## tetragonal platinum tin antimonide (Pt6SnSb) [#123]
DFT-r2SCAN results
energy above the convex hull: 81 meV/atom
cohesive energy: 5.23 eV/atom
total DOS at the Fermi energy: 0.38 per eV per atom
bare Sommerfeld coefficient: 7.20 mJ/(mol K²)
theoretical density: 17.77 g/cm3
heat of formation with spin-orbit effects included: -0.210 eV/atom

## monoclinic Mg6In2Ga intermetallic [#12]
DFT-r2SCAN results
energy above the convex hull: 83 meV/atom
cohesive energy: 2.05 eV/atom
total DOS at the Fermi energy: 0.39 per eV per atom
bare Sommerfeld coefficient: 8.28 mJ/(mol K²)
theoretical density: 3.74 g/cm3

## Y5Sn3Ge [P63/mcm]
DFT-r2SCAN results
energy above the convex hull: 13 meV/atom
cohesive energy: 4.71 eV/atom
total DOS at the Fermi energy: 0.49 per eV per atom
bare Sommerfeld coefficient: 10.35 mJ/(mol K²)
theoretical density: 6.02 g/cm3
heat of formation with spin-orbit effects included: -0.909 eV/atom

## tetragonal Pd5GeP [#123]
DFT-r2SCAN results
energy above the convex hull: 58 meV/atom
cohesive energy: 4.42 eV/atom
total DOS at the Fermi energy: 0.41 per eV per atom
bare Sommerfeld coefficient: 6.79 mJ/(mol K²)
theoretical density: 10.13 g/cm3

## rhombohedral YPd4CuGa2 intermetallic [#166]
DFT-r2SCAN results
energy above the convex hull: 82 meV/atom
cohesive energy: 4.41 eV/atom
total DOS at the Fermi energy: 0.45 per eV per atom
bare Sommerfeld coefficient: 8.48 mJ/(mol K²)
theoretical density: 9.19 g/cm3

## monoclinic zinc iridium chloride (ZnIrCl6) [#5]
r2SCAN+rVV10 results
energy above the convex hull: 0.0 meV/atom
cohesive energy: 3.11 eV/atom
total DOS at the Fermi energy: 0.59 per eV per atom
bare Sommerfeld coefficient: 11.12 mJ/(mol K²)
theoretical density: 4.36 g/cm3
heat of formation with spin-orbit effects included: -0.980 eV/atom

## orthorhombic BaRh2Sn3 intermetallic [#63]
DFT-r2SCAN results
energy above the convex hull: 57 meV/atom
cohesive energy: 4.36 eV/atom
total DOS at the Fermi energy: 0.38 per eV per atom
bare Sommerfeld coefficient: 5.34 mJ/(mol K²)
theoretical density: 8.23 g/cm3
heat of formation with spin-orbit effects included: -0.571 eV/atom

## tetragonal Pd4Ba2Sb3P [#115]
DFT-r2SCAN results
energy above the convex hull: 50 meV/atom
cohesive energy: 3.97 eV/atom
total DOS at the Fermi energy: 0.54 per eV per atom
bare Sommerfeld coefficient: 12.7 mJ/(mol K²)
theoretical density: 7.78 g/cm3
heat of formation with spin-orbit effects included: -0.822 eV/atom

## monoclinic strontium copper thorium selenide (SrCuThSe4) [#11]
r2SCAN+rVV10 results
energy above the convex hull: 13 meV/atom
cohesive energy: 4.93 eV/atom
total DOS at the Fermi energy: 0.08 per eV per atom
bare Sommerfeld coefficient: 1.26 mJ/(mol K²)
theoretical density: 6.71 g/cm3
heat of formation with spin-orbit effects included: -1.608 eV/atom

## half-Heusler IrMnSb
DFT-r2SCAN results
energy above the convex hull: 32 meV/atom
cohesive energy: 4.69 eV/atom
total DOS at the Fermi energy: 0.52 per eV per atom
bare Sommerfeld coefficient: 3.66 mJ/(mol K²)
theoretical density: 10.72 g/cm3
heat of formation with spin-orbit effects included: -0.379 eV/atom

## cubic CaPt4Au intermetallic [#216]
DFT-r2SCAN results
energy above the convex hull: 41 meV/atom
cohesive energy: 5.23 eV/atom
total DOS at the Fermi energy: 0.94 per eV per atom
bare Sommerfeld coefficient: 13.32 mJ/(mol K²)
theoretical density: 15.84 g/cm3
heat of formation with spin-orbit effects included: -0.504 eV/atom

## tetragonal YIn2Ga intermetallic [#123]
DFT-r2SCAN results
energy above the convex hull: 47 meV/atom
cohesive energy: 3.45 eV/atom
total DOS at the Fermi energy: 0.44 per eV per atom
bare Sommerfeld coefficient: 4.16 mJ/(mol K²)
theoretical density: 7.06 g/cm3

## monoclinic yttrium tin sulfide (YSn3S6) [#11]
DFT-r2SCAN results
energy above the convex hull: 90 meV/atom
cohesive energy: 4.04 eV/atom
total DOS at the Fermi energy: 0.28 per eV per atom
bare Sommerfeld coefficient: 6.7 mJ/(mol K²)
theoretical density: 4.35 g/cm3
heat of formation with spin-orbit effects included: -0.875 eV/atom

## triclinic Mg2Ga7Al2 intermetallic [#2]
DFT-r2SCAN results
energy above the convex hull: 121 meV/atom
cohesive energy: 2.74 eV/atom
total DOS at the Fermi energy: 0.35 per eV per atom
bare Sommerfeld coefficient: 9.1 mJ/(mol K²)
theoretical density: 4.68 g/cm3

## tetragonal Sr2Mg3InSn4 intermetallic [#115]
DFT-r2SCAN results
energy above the convex hull: 46 meV/atom
cohesive energy: 2.86 eV/atom
total DOS at the Fermi energy: 0.18 per eV per atom
bare Sommerfeld coefficient: 4.2 mJ/(mol K²)
theoretical density: 4.87 g/cm3
heat of formation with spin-orbit effects included: -0.440 eV/atom

## BaMg3Pt2 [C2/m]
DFT-r2SCAN results
energy above the convex hull: 28 meV/atom
cohesive energy: 3.81 eV/atom
total DOS at the Fermi energy: 0.39 per eV per atom
bare Sommerfeld coefficient: 5.52 mJ/(mol K²)
theoretical density: 7.31 g/cm3
heat of formation with spin-orbit effects included: -0.685 eV/atom

## rhombohedral barium rhodium sulfide (Ba6RhS) [#148]
DFT-r2SCAN results
energy above the convex hull: 90 meV/atom
cohesive energy: 3.23 eV/atom
total DOS at the Fermi energy: 0.70 per eV per atom
bare Sommerfeld coefficient: 13.20 mJ/(mol K²)
theoretical density: 4.02 g/cm3

## rhombohedral BaCaNiZn intermetallic [#160]
r2SCAN+rVV10 results
energy above the convex hull: 60 meV/atom
cohesive energy: 2.87 eV/atom
total DOS at the Fermi energy: 0.60 per eV per atom
bare Sommerfeld coefficient: 5.64 mJ/(mol K²)
theoretical density: 4.15 g/cm3

## orthorhombic VMn2Pd6 intermetallic [#69]
DFT-r2SCAN results
energy above the convex hull: 27 meV/atom
cohesive energy: 4.35 eV/atom
total DOS at the Fermi energy: 0.35 per eV per atom
bare Sommerfeld coefficient: 7.47 mJ/(mol K²)
theoretical density: 10.03 g/cm3

## cubic Ti6PtGa intermetallic [#200]
DFT-r2SCAN results
energy above the convex hull: 10 meV/atom
cohesive energy: 5.09 eV/atom
total DOS at the Fermi energy: 1.07 per eV per atom
bare Sommerfeld coefficient: 20.16 mJ/(mol K²)
theoretical density: 7.16 g/cm3
heat of formation with spin-orbit effects included: -0.515 eV/atom

## orthorhombic Ti3NbIn intermetallic [#63]
DFT-r2SCAN results
energy above the convex hull: 57 meV/atom
cohesive energy: 4.68 eV/atom
total DOS at the Fermi energy: 0.90 per eV per atom
bare Sommerfeld coefficient: 10.60 mJ/(mol K²)
theoretical density: 6.35 g/cm3

## trigonal MgZrPt2Al2 intermetallic [#164]
DFT-r2SCAN results
energy above the convex hull: 68 meV/atom
cohesive energy: 5.29 eV/atom
total DOS at the Fermi energy: 0.45 per eV per atom
bare Sommerfeld coefficient: 6.42 mJ/(mol K²)
theoretical density: 9.27 g/cm3
heat of formation with spin-orbit effects included: -0.953 eV/atom

## trigonal bismuth indium ruthenium oxide (BiInRuO6) [#163]
DFT-r2SCAN results
energy above the convex hull: 81 meV/atom
cohesive energy: 4.34 eV/atom
total DOS at the Fermi energy: 0.18 per eV per atom
bare Sommerfeld coefficient: 3.78 mJ/(mol K²)
theoretical density: 7.48 g/cm3
heat of formation with spin-orbit effects included: -1.173 eV/atom

## tetragonal RaAl4 intermetallic [#139]
DFT-r2SCAN results
energy above the convex hull: 0.0 meV/atom
cohesive energy: 3.35 eV/atom
total DOS at the Fermi energy: 0.23 per eV per atom
bare Sommerfeld coefficient: 2.65 mJ/(mol K²)
theoretical density: 4.49 g/cm3
heat of formation with spin-orbit effects included: -0.190 eV/atom